Calculated properties

beta-Ga2O3 (C2/m), Ni on Ga's site
functional: r²SCAN, against HSE06's band edges
donor ionization energy: 2.56 eV
acceptor energy level EA measured from the top of the valence band: 2.27 eV
deepest defect level measured from the nearest band edge: 1.91 eV

ordered Ga0.5Al1.5O3 (P-1), point defect In_i
functional: r²SCAN, against HSE06's band edges
donor ionization energy: 1.37 eV
acceptor energy level EA measured from the top of the valence band: 5.33 eV
deepest defect level measured from the nearest band edge: 2.03 eV

copper gallium aluminum sulfide (Cu2GaAlS4) (I-4), point defect Na_i
functional: r²SCAN, against HSE06's band edges
donor ionization energy: 0.61 eV
acceptor energy level EA measured from the top of the valence band: 2.01 eV
deepest defect level measured from the nearest band edge: 0.61 eV

barium yttrium oxide (Ba2Y2O5) (C2/m), point defect Cr_Y
functional: r²SCAN, against HSE06's band edges
donor ionization energy: 1.84 eV
acceptor energy level EA measured from the top of the valence band: 3.26 eV
deepest defect level measured from the nearest band edge: 1.84 eV

NaLi2LaBi2 (P-3m1), interstitial Fe
functional: r²SCAN+rVV10, against HSE06's band edges
donor ionization energy: 0.07 eV
deepest defect level measured from the nearest band edge: 0.07 eV

4H-tin disulfide, point defect Mn_Sn
functional: r²SCAN+rVV10, against HSE06's band edges
donor ionization energy: 1.75 eV
acceptor energy level EA measured from the top of the valence band: 2.04 eV
deepest defect level measured from the nearest band edge: 0.41 eV